Simulation summary

K5PdAuO2 (P4/mmm)
functional: hybrid DFT (HSE06)
theoretical band-gap energy: 1.03 eV

AgCrF<sub>4</sub> (P2<sub>1</sub>/c)
functional: hybrid DFT (HSE06)
theoretical band-gap energy: 3.50 eV

Pd2SeBr2 (I41/amd)
functional: hybrid DFT (HSE06)
theoretical band-gap energy: 1.54 eV

Ag4Zn2Si2Se7S (P1)
functional: hybrid DFT (HSE06)
theoretical band-gap energy: 2.17 eV

TaCoIr<sub>2</sub> (I-4m2)
functional: PBEsol+SOC
theoretical band-gap energy: 0.00 eV

InB (P-1)
functional: DFT (r2SCAN)
theoretical band-gap energy: 0.00 eV

Pt<sub>3</sub>Cd<sub>2</sub>Cu (P-3m1)
functional: HSEsol
theoretical band-gap energy: 0.00 eV

ZrNbIr<sub>10</sub> (C2/m)
functional: HISS
theoretical band-gap energy: 0.00 eV

Zn<sub>3</sub>P<sub>2</sub>S<sub>8</sub> (C2)
functional: an optimally tuned hybrid with spin-orbit coupling
theoretical band-gap energy: 2.84 eV
expt.: Zn3P2S8 (cubic): band gap 3.3 eV

Zr<sub>2</sub>FeRu (P4/mmm)
functional: DFT (r2SCAN)
theoretical band-gap energy: 0.00 eV

Hg<sub>3</sub>ZnS<sub>4</sub> (P-43m)
functional: GW (G0W0 from r2SCAN)
theoretical band-gap energy: 0.93 eV

Sc<sub>2</sub>InN<sub>3</sub> (P-3m1), +1% uniaxial strain along [0001]
functional: GW (G0W0 from r2SCAN)
theoretical band-gap energy: 2.02 eV

HfTaRh<sub>6</sub> (P4/mmm)
functional: hybrid DFT (HSE06)
theoretical band-gap energy: 0.00 eV

La2CoRuO6 (P21/c)
functional: hybrid DFT (HSE06)
theoretical band-gap energy: 1.86 eV

YMnCoC<sub>2</sub> (I-4m2)
functional: DFT (r2SCAN)
theoretical band-gap energy: 0.00 eV

Ac<sub>2</sub>Ti<sub>2</sub>O<sub>7</sub> (Imma)
functional: hybrid DFT (HSE06)
theoretical band-gap energy: 4.17 eV